We ran r2SCAN+rVV10 on a film of P-6m2 MoP(10-11) on Fm-3m Al(111) and found that its work of interfacial separation is 3.10 J/m2, its shortest nearest-neighbor distance across the interface is 2.48 Å and its interfacial contact potential is 0.21 eV. We ran r2SCAN on monoclinic CuTi2O5 (space group C2/c, No. 15) and found that its maximum local magnetic moment is 0.65 μ_B, its saturation magnetic polarisation J_s is 0.00 T and its energetic preference for ferromagnetism over the lowest-lying alternative ordering is -21 meV per magnetic atom. We ran r2SCAN on Hg5S2Te3 (space group Imm2) (remark: without LO-TO splitting) and found that its highest optical phonon frequency at Γ is 240 cm^-1. We ran r2SCAN+rVV10 on orthorhombic Sc3Bi2Te (space group Fddd, No. 70) and found that its electronic density of states N(E_F) with SO coupling is 0.41 per eV per atom. When a neutral tin vacancy (site 1 of 4) in monoclinic Sn2Si3 (space group Cm, No. 8) (supercell of 30 atoms) is calculated with r2SCAN (remark: doubtful: a label or description may not fit the structure that was computed), the density of states within about 0.4 eV of the Fermi energy is 0.123 states/eV per atom. When a film of Pnma YScO3(100) on Im-3m W(110) is calculated with r2SCAN+rVV10 (remark: carriers leaked into the film; this method missed its lab check), the film k-value (static, out-of-plane) is 20.2. When Zn2Sn2SbP3 (space group C2) is calculated with r2SCAN, the B_0 is 65 GPa. We ran r2SCAN on orthorhombic YbNiGa2 (space group Cmcm, No. 63) and found that its ΔH_f is -0.60 eV/atom. When the tetragonal HfMoSi4 (110) surface (space group P4/mmm, No. 123) (9.1 Å slab) is calculated with HSE06, the density of states within about 0.2 eV of the Fermi energy is 0.336 states/eV per atom. When monoclinic Cu2ZnGeTe2S2 (space group C2, No. 5) is calculated with r2SCAN, the c_V(298 K) is 0.320 J g⁻¹ K⁻¹. When cubic perovskite LaCuO3 is calculated with r2SCAN+U, the calculated band gap E_g is 0.39 eV. We ran TM on orthorhombic Ni7SiAl8 (space group Cmmm, No. 65) (middle pair) (remark: doubtful: it includes the strain energy of another functional's geometry) and found that its pair interaction energy (negative = attractive) is 0.328 eV. We ran r2SCAN+rVV10 on monoclinic SiSeS (space group P21/c, No. 14) and found that its B_0 is 17 GPa. We ran r2SCAN+rVV10 on amorphous Sb10Te75Se15 (remark: a learned potential made the glass; its conductivities tend to be high) and found that its minimum thermal conductivity at 300 K (Cahill-Pohl model) is 0.23 W/(m K), its Cahill-Pohl minimum thermal conductivity at high temperature is 0.24 W/(m K), its P-wave velocity V_P is 2.19 km/s and its transverse sound speed c_T is 1.17 km/s. We ran optPBE-vdW on monoclinic Ag2SnSTeSe (space group Cc, No. 9) and found that its isotropic aggregate V_S is 1.379 km/s and its Debye temperature derived from elastic moduli is 150.0 K. When orthorhombic CaMgSn (space group Pnma, No. 62) is calculated with r2SCAN, the B_0 is 44 GPa. When negative charge carriers (e⁻) in orthorhombic Ag3PSe4 (space group Pmn21, No. 31) is calculated with HSE06 + spin-orbit coupling, the S (900 K, doping 1e+18 cm⁻³) is -442 μV K⁻¹, the S (900 K, doping 1e+19 cm⁻³) is -252 μV K⁻¹ and the S (900 K, doping 1e+20 cm⁻³) is -122 μV K⁻¹. When trigonal AuNb2Se4 (space group P3m1, No. 156) is calculated with r2SCAN+rVV10, the width of the photon-energy range with hyperbolic dispersion is 0.16 eV and the average interband ε₂ between 800 and 2500 nm is 3.7. When monoclinic SrLaN4 (space group C2, No. 5) is calculated with r2SCAN, the unscreened Drude plasma energy is 4.70 eV, the minimum unscreened plasma energy over polarizations is 2.77 eV, the lowest plasmon energy is 3.09 eV, the transparency bandwidth above the plasmon resonance is 0.07 eV, the LSPR quality factor −ε′/ε″ (λ = 633 nm) is 3.9 and the solar absorptivity of the opaque material is 36 %. When the orthorhombic CrNiP (010) surface (space group Pnma, No. 62) (5.2 Å slab) is calculated with PBEsol (remark: not the ground state), the calculated band gap E_g is 0.00 eV. We ran HSE06 on PKU-5 (Al4B6O15) and found that its calculated band gap E_g is 7.76 eV. We ran r2SCAN+rVV10 on a film of R3m BaTiO3(11-20) on R-3m Bi2Se3(0001) and found that its work of interfacial separation is 0.30 J/m2, its shortest nearest-neighbor distance across the interface is 2.90 Å and its interfacial dipole energy is -0.10 eV. We ran r2SCAN+rVV10 on a film of Pna21 ZnCl2(010) on Immm CsS(101), fit 2 and found that its work of interfacial separation is 0.655 J/m2, its shortest nearest-neighbor distance across the interface is 2.25 Å and its interfacial dipole energy is 3.07 eV. When manganese incorporated on the zirconium site in amorphous zirconium-aluminum-oxygen (18.2 at.% Zr, 18.2 at.% Al and 63.6 at.% O) (arithmetic mean over sites) is calculated with HSE06 (remark: this method missed its lab check; a learned potential made the glass), the vertical CTL (-2 → -1) vs. VBM is 1.29 eV and the E_C − E_t, vertical transition -2 → -1 is 3.98 eV. We ran r2SCAN on EuFe2As2 (space group I4/mmm) and found that its stiffness coefficient c11 is 128 GPa, its stiffness coefficient c12 is 36.8 GPa, its stiffness coefficient c13 is 41.0 GPa, its stiffness coefficient c33 is 77.9 GPa, its stiffness coefficient c44 is 28.1 GPa and its stiffness coefficient c66 is 48.5 GPa. When monoclinic TlSrF5 (space group C2/c, No. 15) is calculated with r2SCAN, the average volume per atom is 13.4 Å³/atom. We ran r2SCAN on orthorhombic Zr3Zn5 (space group Cmcm, No. 63) and found that its imaginary part of the interband dielectric function at 0.5 eV is 55, its imaginary part of the interband dielectric function at 0.75 eV is 50, its imaginary part of the interband dielectric function at 1 eV is 43, its imaginary part of the interband dielectric function at 1.25 eV is 35, its imaginary part of the interband dielectric function at 1.5 eV is 26 and its imaginary part of the interband dielectric function at 2 eV is 14. We ran r2SCAN on tetragonal Ni4Rh4Ga (space group I4/mmm, No. 139) and found that its optical absorption per unit volume of a small spherical particle in water between 400 and 700 nm is 12 μm²/μm³ and its optical absorption per unit volume of a small spherical particle in water between 700 and 1350 nm is 2.6 μm²/μm³. When trigonal C5Ge4Si3 (space group P3m1, No. 156) is calculated with PBEsol, the average volume per atom is 12.6 Å³/atom. We ran HSE06 on interstitial Cl in amorphous ZrSiO4 (mean over sites) (remark: this method missed its lab check; a learned potential made the glass; only 3 of 6 sites gave a value; often inside a band) and found that its vertical CTL (0 → +1) vs. VBM is -0.44 eV and its E_C − E_t, vertical transition 0 → +1 is 6.08 eV. When monoclinic C24H22Cl6N6O4Zn (space group C2, No. 5) is calculated with r2SCAN+rVV10 shifted to the HSE06 gap, the static index of refraction (electronic only) is 1.72, the optical dielectric constant is 2.95, the 589 nm refractive index is 1.75, the Δn(λ → ∞) is 0.183, the 589 nm birefringence is 0.201 and the constringence is 31. When cubic Sc4RhAl12 (space group Im-3m, No. 229) is calculated with r2SCAN, the ΔH_f is -0.55 eV/atom.